Computed values

Q: What does harmonic phonons (r2SCAN+U, with PBEsol+U's Born charges) give for BiNiO3 (space group P-1) (element: O)?
A: The RMS displacement of O along one axis at 0 K (r2SCAN+U) is 0.0557 angstrom and the RMS displacement of O along one axis at 298 K (r2SCAN+U) is 0.08 angstrom.